DFT results

amorphous Bi67Zr33 oxide was studied in r2SCAN with HSE06's shift (remark: a learned potential made the glass), where its calculated Tauc bandgap E$_{g}$ equals 3.278 eV and its refractive index at 633 nm equals 2.334.